According to HSE06, a tin atom occupying an indium lattice site complexed with a silicon atom occupying a gallium lattice site (Sn$_\text{In}$–Si$_\text{Ga}$) in CuAu-type In$_{0.5}$Ga$_{0.5}$As (ordered alloy) has a binding energy (positive if they attract) (Si_Ga(+1) + Sn_In(+1) → Si_Ga–Sn_In(+2)) of -0.27 eV.